First-principles data

r2SCAN+U predicts that PbNiCo3O8 in C2/m has a hole mass along the b-axis of 0.66 m_e and a m*h,∥c of 0.83 m_e.

DFT (r2SCAN) predicts that CaNiSiN in P4/nmm has a mean Bader basin volume V_Bader of Ca of 12.2 Å^3, a mean Bader basin volume V_Bader of Ni of 14.2 Å^3, a mean Bader basin volume V_Bader of Si of 11.4 Å^3 and a mean Bader basin volume V_Bader of N of 17.9 Å^3.